DFT-LDA predicts that calcium telluride (space group No. 194) has a unit cell volume of 121.4 Å³ and a number of formula units Z of 2.

r²SCAN gives alpha-ZnP2 (space group P43212) a unit cell volume (Z = 8) of 471.4 Å³ and a volume per atom of 19.64 Å³.

r²SCAN gives Ca3LaPt2 (space group No. 26) a cell volume V of 322.8 Å³ and a number of atoms in the cell of 12.

GGA-PBEsol predicts that Ru7Co (space group No. 225) has a unit cell volume of 416.1 Å³, a number of formula units Z of 4 and a volume per atom of 13.00 Å³.